Simulation summary

According to MS2, monoclinic C1 Ge8 Si7 [Cm] has a volume of the conventional unit cell (32 atoms) of 636.3 Å³.

At the RPBE level, face-centered cubic Cu shows a volume of the conventional unit cell of 50.05 Å³ and a number of atoms in the cell of 4.